Calculated properties

Crystal, Space group, Method, Remark, Result, measured
S1 Ta1 Te1, "P3̄m1, trigonal", r2SCAN+D4, -, crystallographic density D_x 7.93 g/cm^3; signed distance to the hull of all other phases (positive above) 106 meV per atom; N(E_F) 0.71 per eV per atom, -
Ag2 Be1 S2 Se2 Si1, "C2, monoclinic", r2SCAN+rVV10, -, crystallographic density D_x 4.85 g/cm^3; signed distance to the hull of all other phases (positive above) 45 meV per atom; cohesive energy E_c 3.89 eV/atom, -
ordered Mg₀.₇₅Cd₀.₂₅S, "Pm3̄m, cubic", r2SCAN+rVV10, -, crystallographic density D_x 3.57 g/cm^3; cohesive energy E_c 3.81 eV/atom, -
Ba1 Ir1 Zn3, "Imma, orthorhombic", r2SCAN meta-GGA, -, crystallographic density D_x 7.76 g/cm^3, -
CsIr4Si4, Cmmm, r2SCAN meta-GGA, -, crystallographic density D_x 6.85 g/cm^3; cohesive energy E_c 5.62 eV/atom; N(E_F) 0.439 per eV per atom, -
Sb1 Sn4 Te3, "I4/mmm, tetragonal", optB86b-vdW, -, crystallographic density D_x 6.52 g/cm^3; signed distance to the hull of all other phases (positive above) 25 meV per atom; N(E_F) 0.47 per eV per atom, -
Ni14 Ti1 Zn1, "P4/mmm, tetragonal", r2SCAN meta-GGA, -, crystallographic density D_x 8.91 g/cm^3, -
Co1 Rh2 Ta1, "P4/mmm, tetragonal", DFT (PBEsol), -, crystallographic density D_x 13.80 g/cm^3; average nearest-neighbor distance ⟨d_NN⟩ 2.662 angstrom; a-axis lattice constant 3.784 angstrom; lattice parameter c 3.745 angstrom; mean distance d_avg of the 12 nearest atoms from the Co site 2.667 angstrom, -
O3 Se1 Zr2, "P4/nmm, tetragonal", r2SCAN+rVV10, -, crystallographic density D_x 6.14 g/cm^3; signed distance to the hull of all other phases (positive above) 30 meV per atom; cohesive energy E_c 7.08 eV/atom, -
Co1 Ni3 Te8, "P3̄m1, trigonal", r2SCAN+rVV10, -, crystallographic density D_x 7.71 g/cm^3; signed distance to the hull of all other phases (positive above) 9 meV per atom; cohesive energy E_c 3.54 eV/atom; N(E_F) 0.55 per eV per atom, -
Ga1 Hf1 Sb1, "Fdd2, orthorhombic", r2SCAN+rVV10, -, crystallographic density D_x 10.34 g/cm^3; signed distance to the hull of all other phases (positive above) 86 meV per atom; cohesive energy E_c 4.63 eV/atom; N(E_F) 0.30 per eV per atom, -
C2 Nb4 Si1 Sn1, "P6̄m2, hexagonal", r2SCAN meta-GGA, -, crystallographic density D_x 7.557 g/cm^3; average nearest-neighbor distance ⟨d_NN⟩ 2.358 angstrom; a-axis lattice constant 3.246 angstrom; lattice parameter c 13.06 angstrom; mean distance d_avg of the 3 nearest atoms from the Nb site 2.210 angstrom, -
olivine-type beryllium aluminum oxide, -, r2SCAN meta-GGA, -, crystallographic density D_x 3.71 g/cm^3; signed distance to the hull of all other phases (positive above) -17 meV per atom; cohesive energy E_c 6.42 eV/atom, density = 3.73 g/cm³ (chrysoberyl)
Mn12 Nb2 Ti3 Zr1, "P6̄2m, hexagonal", r2SCAN meta-GGA, -, crystallographic density D_x 6.75 g/cm^3; cohesive energy E_c 4.07 eV/atom; N(E_F) 0.54 per eV per atom, -
a-Fe₅₇W₁₄Al₈B₂₁, -, r2SCAN meta-GGA, a learned potential made the glass, dens. 9.145 g/cm^3; mean coordination number ⟨r⟩ 12.053; bond length averaged over all bonds 2.515 angstrom; formation energy 0.057 eV/atom, -
Fe2 Sn1, "Pnma, orthorhombic", r2SCAN meta-GGA, -, crystallographic density D_x 8.50 g/cm^3, -
In1 N4 Sb1 Zn2, "I4̄, tetragonal", r2SCAN meta-GGA, -, crystallographic density D_x 6.51 g/cm^3; signed distance to the hull of all other phases (positive above) 64 meV per atom; cohesive energy E_c 3.40 eV/atom, -
B1 Co1 W1, "Pnma, orthorhombic", r2SCAN meta-GGA, -, crystallographic density D_x 13.92 g/cm^3; signed distance to the hull of all other phases (positive above) -16 meV per atom; cohesive energy E_c 6.67 eV/atom; N(E_F) 0.20 per eV per atom, density = 13.69 g/cm³
ZrB4, P4/mbm, r2SCAN meta-GGA, -, crystallographic density D_x 4.77 g/cm^3; signed distance to the hull of all other phases (positive above) 224 meV per atom; cohesive energy E_c 6.50 eV/atom; N(E_F) 0.20 per eV per atom, -
zircon-type NbBO₄, -, r2SCAN+rVV10, -, crystallographic density D_x 5.26 g/cm^3; signed distance to the hull of all other phases (positive above) -73 meV per atom; cohesive energy E_c 6.94 eV/atom, "density = 5.27 g/cm³ (zircon type, X-ray density)"
zirconium molybdate, "P3̄m1, trigonal", r2SCAN+rVV10, -, crystallographic density D_x 4.07 g/cm^3, "ZrMo2O8 (monoclinic, C2/c): density = 4.771 g/cm³ (powder, X-ray density, X-ray diffraction)"
O8 Sn1 Ti3, "Immm, orthorhombic", r2SCAN meta-GGA, -, crystallographic density D_x 4.984 g/cm^3; average nearest-neighbor distance ⟨d_NN⟩ 1.962 angstrom; a-axis lattice constant 6.032 angstrom; length of lattice vector b 6.564 angstrom; lattice parameter c 6.568 angstrom; mean distance d_avg of the 6 nearest atoms from the Sn site 2.047 angstrom, -
Ag2 Mg3 Sr1, "P6/mmm, hexagonal", r2SCAN meta-GGA, -, crystallographic density D_x 4.30 g/cm^3; signed distance to the hull of all other phases (positive above) 19 meV per atom; cohesive energy E_c 2.30 eV/atom; N(E_F) 0.48 per eV per atom, -
silver hollandite (AgMn₄O₈), -, r2SCAN+U, -, crystallographic density D_x 5.47 g/cm^3, -
a-Fe₆₇Ta₈Si₁₀P₁₅, -, r2SCAN meta-GGA, a learned potential made the glass, dens. 8.033 g/cm^3; mean coordination number ⟨r⟩ 12.1; bond length averaged over all bonds 2.587 angstrom; formation energy -0.151 eV/atom, -
amorphous Ge19Si8Te66Se7, -, r2SCAN+rVV10, a learned potential made the glass, dens. 5.119 g/cm^3; Young's modulus (Y) 19.600 GPa; mean coordination number ⟨r⟩ 2.597; bond length averaged over all bonds 2.631 angstrom; formation energy 0.022 eV/atom, -
Co6 Ga1 Sc12, "Im3̄, cubic", r2SCAN meta-GGA, -, crystallographic density D_x 4.49 g/cm^3; signed distance to the hull of all other phases (positive above) 63 meV per atom; cohesive energy E_c 4.40 eV/atom; N(E_F) 0.65 per eV per atom, -
ZrNb4O8, P-6m2, r2SCAN meta-GGA, -, crystallographic density D_x 6.11 g/cm^3; signed distance to the hull of all other phases (positive above) 64 meV per atom; cohesive energy E_c 6.94 eV/atom, -
Ag1 Cs3 Sn4, "P4̄m2, tetragonal", r2SCAN+rVV10, -, crystallographic density D_x 4.68 g/cm^3; signed distance to the hull of all other phases (positive above) 48 meV per atom; cohesive energy E_c 2.74 eV/atom, -
Al2 As1 Au5 Sr1, "P2₁/m, monoclinic", r2SCAN meta-GGA, -, crystallographic density D_x 11.05 g/cm^3; signed distance to the hull of all other phases (positive above) 40 meV per atom; cohesive energy E_c 3.75 eV/atom; N(E_F) 0.22 per eV per atom, -
amorphous Si59Mg33Al8 oxide, -, r2SCAN+rVV10, a learned potential made the glass, mass density ρ_m 2.65 g/cm^3, -
amorphous Ti46P24Ta15Zr15, -, r2SCAN meta-GGA, a learned potential made the glass, mass density ρ_m 6.88 g/cm^3, -